With r2SCAN, we obtain for CdSe [P3121] a cell volume V of 152.0 Å³ and a number of formula units Z of 3.

Calculations on Mg2Ag3In [P-3m1] with PET-MAD-S 1.6 (machine-learned potential) yield a cell volume V of 110.8 Å³ and a number of formula units Z of 1.